Task: estimate the PBE+U result for Zn2CrP2O9 in C2, No. 5.
Answer: conventional cell volume (56 atoms) 749.3 Å³

Q: What does r2SCAN give for HfGeO4 in I41/a?
A: The conventional cell volume (Z = 4) is 247.7 Å³.

Q: What does PBE give for CoBe4Si in F-43m?
A: The conventional cell volume (24 atoms) is 205.0 Å³.

Q: What does r2SCAN+rVV10 give for LiSbS in P2_1/m, No. 11?
A: The conventional cell volume (6 atoms) is 137.8 Å³.

Q: What does r2SCAN+rVV10 give for Tl2Sc2PaSe6 (thallium scandium protactinium selenide) in C2/m, No. 12?
A: The conventional cell volume is 638.2 Å³, the number of formula units Z is 2 and the volume per atom is 29.01 Å³.

Q: What does r2SCAN give for Lu2Zr4O11 (lutetium zirconium oxide) in Cm, No. 8?
A: The conventional cell volume is 408.3 Å³ and the number of atoms in the cell is 34.

Task: estimate the r2SCAN result for TaNbSi2Sb2 in P4mm, No. 99.
Answer: conventional cell volume 109.4 Å³, number of formula units Z 1 and volume per atom 18.24 Å³

Q: What does r2SCAN give for NbWB2 (niobium tungsten boride) in Amm2, No. 38?
A: The conventional cell volume (Z = 2) is 86.56 Å³.

Q: What does LDA give for AuAgCl6 (gold silver chloride) in P312, No. 149?
A: The conventional cell volume is 171.6 Å³, the number of formula units Z is 1 and the volume per atom is 21.44 Å³.

Task: estimate the PBEsol result for B2 ScCd.
Answer: conventional cell volume 42.35 Å³ and number of formula units Z 1

Task: estimate the EAM (force field) result for the W-Mo compound W7Mo in Pm-3, No. 200.
Answer: conventional cell volume 132.8 Å³, number of formula units Z 1 and volume per atom 16.60 Å³

Task: estimate the r2SCAN+rVV10 result for Cs6TlPb5Br18 (cesium thallium lead bromide) in P-1, No. 2.
Answer: conventional cell volume 2344 Å³, number of atoms in the cell 60 and volume per atom 39.06 Å³

Q: What does r2SCAN+U give for Mn3(CO3)F5 in P-62m?
A: The conventional cell volume (Z = 1) is 137.5 Å³ and the volume per atom is 11.46 Å³.

Task: estimate the r2SCAN result for NaInSnF6 (sodium indium tin fluoride) in P312, No. 149.
Answer: conventional cell volume (Z = 1) 160.5 Å³ and volume per atom 17.84 Å³

Q: What does r2SCAN give for Pd2HfO6 (palladium hafnium oxide) in P-31m, No. 162?
A: The conventional cell volume is 100.5 Å³ and the number of atoms in the cell is 9.

Q: What does PBEsol give for MgZn3S3Te in Pmn2_1, No. 31?
A: The conventional cell volume is 352.5 Å³ and the number of formula units Z is 2.

Task: estimate the PBEsol result for W2Si3 (tungsten silicide) in C2/m, No. 12.
Answer: conventional cell volume 302.2 Å³ and number of formula units Z 4

Task: estimate the r2SCAN+SOC result for TaW4 in R-3m.
Answer: conventional cell volume (hexagonal axes, Z = 3) 243.9 Å³

Task: estimate the HSE06 result for Cd2ScN (cadmium scandium nitride) in R-3m, No. 166.
Answer: conventional cell volume (hexagonal axes) 224.1 Å³ and number of atoms in the cell 12

Task: estimate the HSE06 result for the Au-Li compound Au3Li in P4/mmm, No. 123.
Answer: conventional cell volume 65.62 Å³ and number of atoms in the cell 4

Task: estimate the SCAN+rVV10 result for chalcopyrite cadmium germanium phosphide in I-42d, No. 122.
Answer: conventional cell volume 355.0 Å³, number of atoms in the cell 16 and volume per atom 22.19 Å³

Task: estimate the r2SCAN+rVV10 result for Sn2Sb2STe4 in P-3m1.
Answer: conventional cell volume 275.3 Å³ and number of atoms in the cell 9

Q: What does r2SCAN give for Sr2N2S in P4_2/mmc, No. 131?
A: The conventional cell volume (20 atoms) is 408.0 Å³.

Q: What does r2SCAN give for Tl5BiO4 in P1?
A: The conventional cell volume is 503.0 Å³, the number of atoms in the cell is 20 and the volume per atom is 25.15 Å³.